Simulation summary

According to r2SCAN+U, AgCu2GeF8 (P-1) has a 4p orbital population per Ge atom (occupied states) of 0.7, a centroid of the occupied Ge 4p PDOS (EF = 0) of -8.27 eV, a 2p orbital population per F atom (occupied states) of 5.6 and a centroid of the occupied F 2p PDOS (EF = 0) of -5.96 eV.

According to r2SCAN+rVV10, I3RhTe6 (R-3c, rhombohedral) has a 5p orbital population per I atom (occupied states) of 5.3 and an I 5p-band center vs. VBM (occupied states) of -1.85 eV.